Simulation summary

defect chalcopyrite MnGa₂Se₄, T/K = 300
functional: r²SCAN
lattice thermal conductivity along the a axis within a single 100 nm grain: 2.9 W m-1 K-1
κL ∥ b (within one 100 nm grain): 2.9 W m-1 K-1
lattice thermal conductivity along the c axis within a single 100 nm grain: 4.3 W m-1 K-1

Na₂Cu₂Si₄O₁₁ (#2), T/K = 600
functional: r²SCAN
lattice thermal conductivity along the a axis within a single 100 nm grain: 2.2 W m-1 K-1
κL ∥ b (within one 100 nm grain): 1.7 W m-1 K-1
lattice thermal conductivity along the c axis within a single 100 nm grain: 1.1 W m-1 K-1

Y₄MnOSe₆ (#186), T/K = 300
functional: r²SCAN
lattice thermal conductivity along the a axis within a single 100 nm grain: 0.52 W m-1 K-1
κL ∥ b (within one 100 nm grain): 0.52 W m-1 K-1
lattice thermal conductivity along the c axis within a single 100 nm grain: 0.73 W m-1 K-1

ZnRuO4 (P2/c), at 300 K
functional: r²SCAN
lattice thermal conductivity along the a axis within a single 100 nm grain: 3.4 W m-1 K-1
κL ∥ b (within one 100 nm grain): 2.6 W m-1 K-1
lattice thermal conductivity along the c axis within a single 100 nm grain: 5.8 W m-1 K-1